Computed values

DFT-r2SCAN predicts that amorphous Cu4NbNiTiZr alloy (remark: a learned potential made the glass) has a vibrational entropy at 300 K of 4.10 k_B per atom and a zero point energy EZP of 30.7 meV/atom.